DFT results

## Sn5Se7 (C2/m)
PET-OMat-S (machine-learned potential) results
compression modulus: 19 GPa

## hafnon (hafnium(IV) silicate), O vacancy next to a substitutional P impurity at the Si site
DFT-r2SCAN results
metastable (2+/3+) thermodynamic transition level above the valence band edge: 1.94 eV
metastable (1+/2+) thermodynamic transition level above the valence band edge: 0.92 eV
metastable (0/1+) thermodynamic transition level above the valence band edge: 4.95 eV
metastable (1−/0) thermodynamic transition level above the valence band edge: 4.82 eV
metastable (2−/1−) thermodynamic transition level above the valence band edge: 5.09 eV
metastable (3−/2−) thermodynamic transition level above the valence band edge: 4.81 eV

## I41md NbP (001) on I-42d AgInSe2 (110)
r²SCAN+rVV10 results
shortest interatomic distance across the interface: 2.60 angstrom

## Tl2SeBr6 (I4/m)
r²SCAN + SOC results
Eg (r2SCAN+SOC): 1.79 eV